When ThNi2Sn2 (space group P4/nmm) is calculated with r2SCAN, the PDOS(EF) of thorium 6d orbitals per eV per atom of Th is 0.47, the PDOS(EF) of thorium 5f orbitals per eV per atom of Th is 0.23, the PDOS(EF) of nickel 3d orbitals per eV per atom of Ni is 0.42, the PDOS(EF) of tin 5s orbitals per eV per atom of Sn is 0.036 and the PDOS(EF) of tin 5p orbitals per eV per atom of Sn is 0.25.
We ran r2SCAN on CoNi5 (space group C2/m) and found that its PDOS(EF) of cobalt 3d orbitals per eV per atom of Co is 0.99 and its PDOS(EF) of nickel 3d orbitals per eV per atom of Ni is 0.87.
When YScIn2 (space group P4/mmm) is calculated with r2SCAN, the PDOS(EF) of yttrium 4d orbitals per eV per atom of Y is 0.71, the PDOS(EF) of scandium 3d orbitals per eV per atom of Sc is 1.03, the PDOS(EF) of indium 5s orbitals per eV per atom of In is 0.032 and the PDOS(EF) of indium 5p orbitals per eV per atom of In is 0.24.
We ran r2SCAN on Mg3Rh5Si2 (space group P4/mbm) and found that its PDOS(EF) of rhodium 4d orbitals per eV per atom of Rh is 0.37 and its PDOS(EF) of silicon 3p orbitals per eV per atom of Si is 0.27.
When Mo2Cu3Ga8 (space group I-43d) is calculated with r2SCAN, the PDOS(EF) of molybdenum 4d orbitals per eV per atom of Mo is 0.51, the PDOS(EF) of copper 3d orbitals per eV per atom of Cu is 0.067, the PDOS(EF) of gallium 4s orbitals per eV per atom of Ga is 0.016 and the PDOS(EF) of gallium 4p orbitals per eV per atom of Ga is 0.24.
We ran r2SCAN on Ba8Pd5Au (space group I-4) and found that its PDOS(EF) of barium 5d orbitals per eV per atom of Ba is 0.76, its PDOS(EF) of palladium 4d orbitals per eV per atom of Pd is 0.073 and its PDOS(EF) of gold 5d orbitals per eV per atom of Au is 0.031.
When Ba3Ir4Zn2 (space group C2/m) is calculated with r2SCAN, the PDOS(EF) of barium 5d orbitals per eV per atom of Ba is 0.35, the PDOS(EF) of iridium 5d orbitals per eV per atom of Ir is 0.84 and the PDOS(EF) of zinc 3d orbitals per eV per atom of Zn is 0.015.
We ran r2SCAN on Pt3Pb2Se2 (space group Cmcm) and found that its PDOS(EF) of platinum 5d orbitals per eV per atom of Pt is 0.16, its PDOS(EF) of lead 6s orbitals per eV per atom of Pb is 0.048, its PDOS(EF) of lead 6p orbitals per eV per atom of Pb is 0.26 and its PDOS(EF) of selenium 4p orbitals per eV per atom of Se is 0.087.
We ran r2SCAN on Ba2Al7Si (space group P-4m2) and found that its PDOS(EF) of barium 5d orbitals per eV per atom of Ba is 0.20, its PDOS(EF) of aluminum 3p orbitals per eV per atom of Al is 0.16 and its PDOS(EF) of silicon 3p orbitals per eV per atom of Si is 0.20.
When RhTeS2 (space group R-3m) is calculated with r2SCAN, the PDOS(EF) of rhodium 4d orbitals per eV per atom of Rh is 0.10, the PDOS(EF) of tellurium 5s orbitals per eV per atom of Te is 0.014, the PDOS(EF) of tellurium 5p orbitals per eV per atom of Te is 0.90 and the PDOS(EF) of sulfur 3p orbitals per eV per atom of S is 0.052.
When Ca3CuGe2 (space group Pnma) is calculated with r2SCAN, the PDOS(EF) of calcium 3d orbitals per eV per atom of Ca is 0.31, the PDOS(EF) of copper 3d orbitals per eV per atom of Cu is 0.24, the PDOS(EF) of germanium 4s orbitals per eV per atom of Ge is 0.008 and the PDOS(EF) of germanium 4p orbitals per eV per atom of Ge is 1.12.
When La2PdPt3As4 (space group P-4m2) is calculated with r2SCAN, the PDOS(EF) of lanthanum 5d orbitals per eV per atom of La is 0.23, the PDOS(EF) of lanthanum 4f orbitals per eV per atom of La is 0.070, the PDOS(EF) of palladium 4d orbitals per eV per atom of Pd is 0.25, the PDOS(EF) of platinum 5d orbitals per eV per atom of Pt is 0.19, the PDOS(EF) of arsenic 4s orbitals per eV per atom of As is 0.024 and the PDOS(EF) of arsenic 4p orbitals per eV per atom of As is 0.23.
We ran r2SCAN on Zr5Al3 (space group I4/mcm) and found that its PDOS(EF) of zirconium 4d orbitals per eV per atom of Zr is 0.83 and its PDOS(EF) of aluminum 3p orbitals per eV per atom of Al is 0.17.
When Ti2RhC (space group R-3m) is calculated with r2SCAN, the PDOS(EF) of titanium 3d orbitals per eV per atom of Ti is 0.59, the PDOS(EF) of rhodium 4d orbitals per eV per atom of Rh is 0.80 and the PDOS(EF) of carbon 2p orbitals per eV per atom of C is 0.058.
We ran r2SCAN on LaYZnAl (space group F-43m) and found that its PDOS(EF) of lanthanum 5d orbitals per eV per atom of La is 0.98, its PDOS(EF) of lanthanum 4f orbitals per eV per atom of La is 0.10, its PDOS(EF) of yttrium 4d orbitals per eV per atom of Y is 1.06, its PDOS(EF) of zinc 3d orbitals per eV per atom of Zn is 0.012 and its PDOS(EF) of aluminum 3p orbitals per eV per atom of Al is 0.18.
When LiPuAs2 (space group Pm) is calculated with r2SCAN, the PDOS(EF) of plutonium 6d orbitals per eV per atom of Pu is 0.046, the PDOS(EF) of plutonium 5f orbitals per eV per atom of Pu is 0.31, the PDOS(EF) of arsenic 4s orbitals per eV per atom of As is 0.004 and the PDOS(EF) of arsenic 4p orbitals per eV per atom of As is 0.059.
When Ti5Te (space group Cmmm) is calculated with r2SCAN, the PDOS(EF) of titanium 3d orbitals per eV per atom of Ti is 0.80, the PDOS(EF) of tellurium 5s orbitals per eV per atom of Te is 0.017 and the PDOS(EF) of tellurium 5p orbitals per eV per atom of Te is 0.060.
When Ca6Mg3Al (space group P21/m) is calculated with r2SCAN, the PDOS(EF) of calcium 3d orbitals per eV per atom of Ca is 0.68 and the PDOS(EF) of aluminum 3p orbitals per eV per atom of Al is 0.73.
We ran r2SCAN on HfPtAu (space group I4mm) and found that its PDOS(EF) of hafnium 5d orbitals per eV per atom of Hf is 0.44, its PDOS(EF) of platinum 5d orbitals per eV per atom of Pt is 0.13 and its PDOS(EF) of gold 5d orbitals per eV per atom of Au is 0.030.
We ran r2SCAN on Pd3Pt3Ge2 (space group Pmmm) and found that its PDOS(EF) of palladium 4d orbitals per eV per atom of Pd is 0.34, its PDOS(EF) of platinum 5d orbitals per eV per atom of Pt is 0.36, its PDOS(EF) of germanium 4s orbitals per eV per atom of Ge is 0.011 and its PDOS(EF) of germanium 4p orbitals per eV per atom of Ge is 0.087.
When GaSnGe2 (space group I-42d) is calculated with r2SCAN, the PDOS(EF) of gallium 4s orbitals per eV per atom of Ga is 0.013, the PDOS(EF) of gallium 4p orbitals per eV per atom of Ga is 0.36, the PDOS(EF) of tin 5s orbitals per eV per atom of Sn is 0.013, the PDOS(EF) of tin 5p orbitals per eV per atom of Sn is 0.36, the PDOS(EF) of germanium 4s orbitals per eV per atom of Ge is 0.012 and the PDOS(EF) of germanium 4p orbitals per eV per atom of Ge is 0.56.